Simulation summary

Tl₂Au₂UTe₄ (space group C2/m, no. 12) by r²SCAN+rVV10 -> enthalpy of formation -0.48 eV atom⁻¹
Mo₅Ir (space group Amm2, no. 38) by PET-OMat-S (machine-learned potential) -> enthalpy of formation 0.16 eV atom⁻¹
Zr₂PdS₆ (space group P1̄, no. 2) by r²SCAN+D3(BJ) -> enthalpy of formation -1.28 eV atom⁻¹
Pd₃RhTe₆ (space group R3, no. 146) by r2SCAN -> enthalpy of formation -0.33 eV atom⁻¹
CaRuO5 (space group P-1) by r2SCAN -> enthalpy of formation -1.54 eV atom⁻¹
Fe₄CoGa₅ (space group P4/mmm, no. 123) by PBEsol -> enthalpy of formation -0.16 eV atom⁻¹
Ba2PdAl7 (space group P-4m2) by r2SCAN -> enthalpy of formation -0.36 eV atom⁻¹
ZnTe₀.₂₄₄Se₀.₇₅₆ (space group F4̄3m, no. 216), random mixed crystal by r²SCAN+rVV10 -> enthalpy of formation -0.74 eV atom⁻¹
Mg₈V₅O₁₆ (space group C2/m, no. 12) by r²SCAN+U -> enthalpy of formation -2.72 eV atom⁻¹
HgPb₂Cl₄ (space group C2/m, no. 12) by r²SCAN+rVV10+SOC -> enthalpy of formation -1.03 eV atom⁻¹
Hg₂ZnTe₃ (space group Cc, no. 9) by r²SCANh -> enthalpy of formation -0.36 eV atom⁻¹
Rb₃Li₂VF₈ (space group P3̄m1, no. 164) by r²SCAN+U -> enthalpy of formation -3.10 eV atom⁻¹